Simulation summary

We ran DFT (r2SCAN) on HfRaTeO6 (No. 163) and found that its electron density of states mass is 0.63 m_e, its effective density of conduction states at 300 K is 1.2e+19 per cm³, its distance to the next conduction band is 0.13 eV, its hole mass is 2.2 m_e, its hole density of states mass is 2.1 m_e and its effective density of valence states at 300 K is 7.7e+19 per cm³.